Computed values

* SrSiVBiO8 (P3): PBEsol unit-cell volume (Z = 1) 158.3 Å³
* ReMoB4 (Cm): PET-MAD-S 1.6 (machine-learned potential) unit-cell volume (12 atoms) 107.5 Å³
* Ge3Si2 (Imma): SevenNet-0 (machine-learned potential) volume of the conventional unit cell (20 atoms) 442.9 Å³, volume per atom 22.15 Å³
* GaInSSe (P-6m2): rVV10 unit cell volume 212.6 Å³, number of atoms in the cell 8, volume per atom 26.58 Å³
* PdCoGe2Si2 (R-3m): PBEsol volume of the unit cell (hexagonal axes, 18 atoms) 272.4 Å³
* Zn4MgO5 (I-4m2): PBEsol+U conventional cell volume 217.3 Å³, number of formula units Z 2
* SnCd2SiO6 (R3): AM05 unit cell volume (hexagonal axes) 346.6 Å³, number of atoms in the cell 30, volume per atom 11.55 Å³
* KRb4F5 (I4/mmm): PBEsol conventional cell volume 429.0 Å³, number of atoms in the cell 20
* Sc2Ba3O6 (I4/mmm): r²SCAN volume of the unit cell 368.7 Å³, number of atoms in the cell 22
* wolframite-type manganese molybdate: r²SCAN volume of the unit cell 134.3 Å³, number of atoms in the cell 12
* tellurium dioxide (TeO2) (P3221): r²SCAN unit-cell volume 142.0 Å³, number of formula units Z 3, volume per atom 15.78 Å³
* Ge5Si (Imm2): Tersoff (force field) unit-cell volume (12 atoms) 265.9 Å³
* Ge3Si3N8 (Pm): LDA unit cell volume (14 atoms) 158.0 Å³
* Zr4AuIn3 (P4/mmm): r²SCAN unit cell volume (8 atoms) 170.4 Å³
* TaScBO (P-6m2): MACE-MPA-0 (machine-learned potential) conventional cell volume 94.57 Å³, number of atoms in the cell 8
* AuLiSb (P4/nmm): LDA volume of the conventional unit cell (Z = 2) 126.2 Å³
* TiCo2RuSi5 (P3m1): PET-OMat-S (machine-learned potential) (remark: doubtful: it relaxed to a cell whose proportions differ from the given one's by over 8%) volume of the unit cell 127.6 Å³, number of atoms in the cell 9, volume per atom 14.18 Å³
* Y2PdCd (P4/mmm): PET-OMAD-S (machine-learned potential) volume of the unit cell (Z = 1) 91.23 Å³
* GeBi2Sb2S7 (P3m1): rev-vdW-DF2 unit cell volume (12 atoms) 291.5 Å³, volume per atom 24.29 Å³
* orthorhombic magnesium silicon nitride: revPBE unit-cell volume 175.5 Å³, number of formula units Z 4, volume per atom 10.97 Å³
* SrMgBr4 (R-3m): PBE volume of the unit cell (hexagonal axes) 552.8 Å³, number of formula units Z 3
* WSn4S8Se2 (P3m1): r²SCAN+rVV10 unit-cell volume 339.3 Å³, number of formula units Z 1
* CaCdO2 (P4/mmm): SevenNet-l3i5 (machine-learned potential) unit cell volume (Z = 1) 55.48 Å³, volume per atom 13.87 Å³
* Ba2NiPdO5 (P-1): r²SCAN+U volume of the conventional unit cell 1112 Å³, number of formula units Z 8